Calculated properties

1. As2CaCoO7 (space group P2_1/c): r2SCAN+U and HSE06 position of the strongest infrared absorption band 756 cm^-1, band strength A of the most intense IR absorption 879 km/mol, total IR intensity 6283 km/mol, max. polar LO freq. 949 cm^-1
2. Ba2GaLaS5 (space group P-1): r2SCAN+rVV10 and r2SCAN position of the strongest infrared absorption band 199 cm^-1, band strength A of the most intense IR absorption 540 km/mol, total IR intensity 3291 km/mol, max. polar LO freq. 389 cm^-1
3. BeCaFO4P (space group P2_1/c): r2SCAN position of the strongest infrared absorption band 1111 cm^-1, band strength A of the most intense IR absorption 614 km/mol, total IR intensity 5287 km/mol, max. polar LO freq. 1190 cm^-1
4. GaAl2N3 (space group Cm): r2SCAN position of the strongest infrared absorption band 605 cm^-1, band strength A of the most intense IR absorption 1695 km/mol, total IR intensity 6012 km/mol, max. polar LO freq. 871 cm^-1